- Si5C (space group P3m1): MEAM (force field) min. optical phonon freq. at Γ (imag. as negative) 149.9 cm⁻¹
- Ba2SrCaTe4 (space group P2/m), p-type transport: r2SCAN + spin-orbit coupling Seebeck coefficient (1e+18 cm⁻³ doping, 900 K) 622 μV/K, Seebeck coefficient (1e+19 cm⁻³ doping, 900 K) 425 μV/K, Seebeck coefficient (1e+20 cm⁻³ doping, 900 K) 235 μV/K, Seebeck coefficient (1e+21 cm⁻³ doping, 900 K) 85 μV/K
- Ce5YS6 (space group C2/m): r2SCAN average volume per atom 23.8 Å³ per atom
- Ba2LaNbO6 (space group I4/m): r2SCAN ΔE_hull 0.0 meV atom⁻¹, cohesive energy of the solid 6.44 eV per atom, density ρ 6.19 g cm⁻³
- RhPdSb4 (space group P21/c): r2SCAN E_form -0.38 eV per atom
- Cs3Mn2SnBr9 (space group P-3m1): HSE06 maximum absolute site-projected moment within Mn spheres 4.53 μB
- CsInGa2Cl8 (space group P-3): r2SCAN+rVV10 occupation n_5p per Cs atom 6.0, mean energy of the filled cesium 5p states measured from the valence band edge -6.94 eV, occupation n_5s per In atom 2.0, mean energy of the filled indium 5s states measured from the valence band edge -1.55 eV, occupation n_5p per In atom 0.7, occupation n_4s per Ga atom 0.9
- ZrNi2In3 (space group P6/mmm): r2SCAN density of electronic states g(E) within roughly 0.2 eV on either side of the Fermi level 0.499 states/eV per atom
- KErP2S7 (space group P21/c): r2SCAN occupation n_3p per K atom 6.0, mean energy of the filled potassium 3p states measured from the valence band edge -12.89 eV, occupation n_5d per Er atom 1.8, occupation n_3p per P atom 2.8, occupation n_3p per S atom 4.6, mean energy of the filled sulfur 3p states measured from the valence band edge -2.16 eV
- Pt5AuSi (space group P4/mmm): r2SCAN calculated VBM–CBM gap 0.00 eV
- Na2AgCuSe2 (space group P-6m2): PBEsol modulus of rigidity (Hill average) 16.61 GPa, Young's modulus (Voigt–Reuss–Hill average) 43.64 GPa, elastic constant C11 108.0 GPa, elastic constant C12 68.52 GPa, elastic constant C13 17.40 GPa, elastic constant C33 29.49 GPa
- FePd5 (space group P4/mmm): HSE06 calculated VBM–CBM gap 0.00 eV
- AlTe (space group R3m), at 2 GPa: rev-vdW-DF2 min. optical phonon freq. at Γ (imag. as negative) 49.70 cm⁻¹, lattice thermal conductivity (κxx + κyy + κzz)/3 at room temperature 10.64 W m⁻¹ K⁻¹, lattice thermal conductivity perpendicular to the c axis at room temperature 14.29 W m⁻¹ K⁻¹, isotropic average of the lattice thermal conductivity tensor at room temperature in the absence of isotopic disorder 11.57 W m⁻¹ K⁻¹
- Zr2PdPt (space group Pmn21): r2SCAN g(EF) 0.66 per eV per atom
- LiBaLa5Mo2Tc3O18 (space group P1): HSE06 calculated smallest valence-to-conduction band separation at the same k-point 1.89 eV, density ρ 6.99 g cm⁻³, energy relative to the most stable decomposition products 49 meV atom⁻¹
- CaBi3Ru4O14 (space group C2): r2SCAN C46 6.1 GPa